At the DFT-PBEsol level, L12 MnPt<sub>3</sub> in No. 221 (under biaxial strain of +2% in the (111) plane, other dimensions fixed) shows a lowest zone-center optical phonon frequency (negative if imaginary) of 111.2 cm^-1. At the DFT-PBEsol level, tetragonal Y<sub>2</sub>PdAg in No. 123 (biaxially strained by -1% in the (110) plane) shows a lowest zone-center optical phonon frequency (negative if imaginary) of 81.96 cm^-1. According to hybrid DFT (HSE06), D022 NbAl3 in I4/mmm (-1% uniaxial strain along [100]) has a lowest zone-center optical phonon frequency (negative if imaginary) of 178.7 cm^-1. According to HSE12s+SOC, tetragonal TiAuIn<sub>2</sub> in No. 123 (uniaxial strain ∥ [001]: -3.6%) has a lowest zone-center optical phonon frequency (negative if imaginary) of 54.85 cm^-1. At the hybrid DFT (HSE06) level, Rb3CuI2 in Immm (+1.5% biaxial strain in the (001) plane, other dimensions held) shows a lowest zone-center optical phonon frequency (negative if imaginary) of 36.74 cm^-1. According to DFT-PBEsol, tetragonal CdSnSe<sub>2</sub> in No. 123 (using the CdHgSe<sub>2</sub> cell parameters) has a lowest zone-center optical phonon frequency (negative if imaginary) of 42.22 cm^-1. At the DFT-PBEsol level, tetragonal Ni<sub>6</sub>Ga<sub>4</sub>AlSn in No. 139 shows a lowest zone-center optical phonon frequency (negative if imaginary) of 55.04 cm^-1. At the DFT (r2SCAN) level, CdHg5Se3Te3 in P3m1 shows a lowest zone-center optical phonon frequency (negative if imaginary) of 14.30 cm^-1. At the HISS level, Hf2NbBi in P4/mmm shows a lowest zone-center optical phonon frequency (negative if imaginary) of 96.46 cm^-1. According to DFT-PBEsol, tetragonal InGaAlBAs<sub>4</sub> in No. 82 has a lowest zone-center optical phonon frequency (negative if imaginary) of 80.65 cm^-1. According to PET-OMat-S (machine-learned potential), monoclinic IrSnTe in No. 14 (biaxially strained by -4.5% in the (001) plane) has a lowest zone-center optical phonon frequency (negative if imaginary) of 65.19 cm^-1. At the GAM level, tetragonal KAlS<sub>2</sub> in No. 115 shows a lowest zone-center optical phonon frequency (negative if imaginary) of 84.96 cm^-1, an average ε<sub>∞</sub> of 3.598, a n<sub>avg</sub> (long-wavelength limit, mean over directions) of 1.897 and a n<sub>e</sub> − n<sub>o</sub> of -0.100. According to DFT (r2SCAN), monoclinic AlGaTe<sub>3</sub> in No. 9 (biaxially strained by -2% in the (100) plane) has a lowest zone-center optical phonon frequency (negative if imaginary) of 38.14 cm^-1. According to MACE-MPA-0 (machine-learned potential), Sn6S5Se in P-3m1 has a lowest zone-center optical phonon frequency (negative if imaginary) of -30.81 cm^-1. According to SevenNet-l3i5+D3(BJ) (machine-learned potential), rhombohedral Zn<sub>2</sub>TiGeO<sub>6</sub> in No. 146 has a lowest zone-center optical phonon frequency (negative if imaginary) of 107.2 cm^-1. According to DFT-PBEsol, GaAl2P3 in I-4m2 (+1% biaxial strain in the (001) plane) has a lowest zone-center optical phonon frequency (negative if imaginary) of 107.4 cm^-1, an average lattice thermal conductivity at 300 K of 38.30 W/m-K, a lattice thermal conductivity κ<sub>⊥</sub> (normal to c) at 300 K of 42.90 W/m-K and a κ<sub>l</sub>,avg (300 K, no isotope scattering) of 39.08 W/m-K. At the DFT-PBEsol level, Sc2TaCo in Imm2 shows a lowest zone-center optical phonon frequency (negative if imaginary) of 93.22 cm^-1. According to DFT-PBEsol, rhombohedral MoPd<sub>3</sub> in No. 166 (+6.75% shear deformation between [1-100] and [11-20]) has a lowest zone-center optical phonon frequency (negative if imaginary) of 69.64 cm^-1. According to hybrid DFT (HSE06), orthorhombic SrCuO<sub>2</sub> has a lowest zone-center optical phonon frequency (negative if imaginary) of 86.17 cm^-1. According to HSE12, orthorhombic Al<sub>3</sub>Ga<sub>2</sub>PAs<sub>4</sub> in No. 44 has a lowest zone-center optical phonon frequency (negative if imaginary) of 72.13 cm^-1. According to DFT-PBEsol, MgPbSe2 in R3m has a lowest zone-center optical phonon frequency (negative if imaginary) of 74.96 cm^-1. At the DFT-PBEsol level, monoclinic ScIn<sub>2</sub>BN<sub>4</sub> in No. 12 shows a lowest zone-center optical phonon frequency (negative if imaginary) of -622.9 cm^-1. At the optB86b-vdW level, rhombohedral SbAlSe<sub>3</sub> in No. 160 shows a lowest zone-center optical phonon frequency (negative if imaginary) of 54.88 cm^-1. At the PET-OMat-S (machine-learned potential) level, Cu2ZnGeSe3Te in Cm (on the lattice of Cu2CdGeSe3Te) shows a lowest zone-center optical phonon frequency (negative if imaginary) of 59.35 cm^-1. At the DFT-PBEsol level, tetragonal strontium orthogermanate in No. 139 (biaxially strained by +0.5% in the (001) plane) shows a lowest zone-center optical phonon frequency (negative if imaginary) of 125.0 cm^-1, an average lattice thermal conductivity at 300 K of 7.522 W/m-K, a lattice thermal conductivity κ<sub>⊥</sub> (normal to c) at 300 K of 7.788 W/m-K, a c-axis component of the lattice thermal conductivity tensor at 300 K of 6.989 W/m-K and a κ<sub>l</sub>,avg (300 K, no isotope scattering) of 7.556 W/m-K. At the DFT-PBEsol level, YScAlN3 in P3m1 (-0.8% uniaxial strain along [1-100]) shows a lowest zone-center optical phonon frequency (negative if imaginary) of 145.4 cm^-1, an average lattice thermal conductivity at 300 K of 8.572 W/m-K, a lattice thermal conductivity κ<sub>⊥</sub> (normal to c) at 300 K of 8.893 W/m-K, a c-axis component of the lattice thermal conductivity tensor at 300 K of 7.932 W/m-K and a κ<sub>l</sub>,avg (300 K, no isotope scattering) of 8.573 W/m-K. According to PET-OMAD-S+D3(BJ) (machine-learned potential), InGaAl2Sb4 in P-4m2 (at 2 GPa) has a lowest zone-center optical phonon frequency (negative if imaginary) of 34.11 cm^-1, an average lattice thermal conductivity at 300 K of 8.367 W/m-K, a lattice thermal conductivity κ<sub>⊥</sub> (normal to c) at 300 K of 9.530 W/m-K, a c-axis component of the lattice thermal conductivity tensor at 300 K of 6.042 W/m-K and a κ<sub>l</sub>,avg (300 K, no isotope scattering) of 8.434 W/m-K. According to rigid-ion Morse (force field), cubic Mg<sub>6</sub>TiO<sub>8</sub> in No. 225 (uniaxial strain ∥ [001]: +1%) has a lowest zone-center optical phonon frequency (negative if imaginary) of 153.5 cm^-1. At the rev-vdW-DF2 level, HfSe2 in R-3m shows a lowest zone-center optical phonon frequency (negative if imaginary) of 90.47 cm^-1, an average lattice thermal conductivity at 300 K of 7.230 W/m-K, a lattice thermal conductivity κ<sub>⊥</sub> (normal to c) at 300 K of 9.995 W/m-K, a c-axis component of the lattice thermal conductivity tensor at 300 K of 1.702 W/m-K and a κ<sub>l</sub>,avg (300 K, no isotope scattering) of 7.289 W/m-K. At the hybrid DFT (HSE06) level, monoclinic YPb<sub>2</sub>SbO<sub>6</sub> in No. 12 shows a lowest zone-center optical phonon frequency (negative if imaginary) of -50.98 cm^-1. At the hybrid DFT (HSE06) level, baddeleyite-type titanium dioxide (biaxially strained by +1.5% in the (001) plane) shows a lowest zone-center optical phonon frequency (negative if imaginary) of 113.2 cm^-1. At the PET-OMAD-S (machine-learned potential) level, rhombohedral Ga<sub>3</sub>Al<sub>2</sub>AsSb<sub>4</sub> in No. 160 shows a lowest zone-center optical phonon frequency (negative if imaginary) of 33.00 cm^-1.